First-principles data

Task: estimate the r²SCAN result for Ca4Pt2N (space group I4/mmm).
Answer: Ca–N nearest-neighbor distance 2.33 Å and Ca–Pt nearest-neighbor distance 2.87 Å

Task: estimate the r²SCAN+U+rVV10 result for Cs2RbVCl6 (space group Fm-3m).
Answer: V–Cl nearest-neighbor distance 2.38 Å, Rb–Cl nearest-neighbor distance 3.03 Å and Cs–Cl nearest-neighbor distance 3.84 Å